First-principles data

[DFT (r2SCAN)] Al2Y3Ca (space group Pmma, No. 51): number of 4d electrons per yttrium atom in filled states = 2.1, occupied Y 4d band center relative to the Fermi level = -1.44 eV, number of 3p electrons per aluminum atom in filled states = 2.7, occupied Al 3p band center relative to the Fermi level = -1.52 eV
[DFT (r2SCAN)] AlBaSi4O3N5 (space group Cmc21, No. 36): m*h,∥c = 3.4 m0, a-axis hole effective mass = 14 m0
[DFT (r2SCAN)] Mo4Nd2TlLiO16 (space group C2/c, No. 15) (remark: 4f levels left out): calculated minimum direct band gap = 3.11 eV, calculated energy gap including spin-orbit interaction = 3.05 eV, calculated Eg^dir (with SOC) = 3.10 eV
[DFT (r2SCAN)] ZnNi3 (space group Cmmm, No. 65): net magnetization = 0.3 μB/atom
[hybrid DFT (HSE06)] Sn3Si6C (space group Imm2), +3% biaxial strain in the (001) plane: calculated bandgap = 0.0 eV
[r2SCAN with spin–orbit coupling] Y4Zr3O12 (space group P-1), holes: thermoelectric power at 900 K and a carrier density of 1e+18 cm⁻³ = 847 μV K⁻¹, thermoelectric power at 900 K and a carrier density of 1e+19 cm⁻³ = 649 μV K⁻¹, thermoelectric power at 900 K and a carrier density of 1e+20 cm⁻³ = 451 μV K⁻¹, thermoelectric power at 900 K and a carrier density of 1e+21 cm⁻³ = 255 μV K⁻¹
[DFT (r2SCAN)] Sn3AuLa2 (space group Fmmm, No. 69): reflectance at 450 nm = 47 %, reflectance at 550 nm = 48 %, reflectance at 633 nm = 53 %, reflectance at 650 nm = 54 %
[r2SCAN+rVV10] Ga2Hg2I7 (space group P1, No. 1): occupied I 5p band center relative to the Fermi level = -2.66 eV
[DFT (r2SCAN)] MnCa2AsO6 (space group Cc, No. 9): mass density = 4.68 g/cm³, energy above the lowest-energy combination of other phases = 100 meV per atom, cohesive energy Ec = 5.11 eV per atom
[r2SCAN+rVV10] SnTe2Se6 (space group C2/m), at 300 K: phonon thermal conductivity in the a direction inside one 100 nm grain = 1.4 W/(m K), κL ∥ b (within one 100 nm grain) = 2.8 W/(m K), grain-interior phonon thermal conductivity parallel to c at 100 nm grain size = 1.2 W/(m K)
[r2SCAN+U shifted to the HSE06 gap] Ga3MnNa3O8 (space group R-3m, No. 166): ordinary-ray index of refraction at a wavelength of 589 nm = 2.00, nc(589 nm) = 1.83
[DFT (r2SCAN)] MgZrAuAg (space group F-43m): elastic modulus C44 = 56.16 GPa, VRH Poisson's ratio = 0.353, polycrystalline longitudinal sound velocity = 4.203 km/s, transverse sound velocity vt of the polycrystalline aggregate = 2.002 km/s, Debye characteristic temperature from elastic data = 252.4 K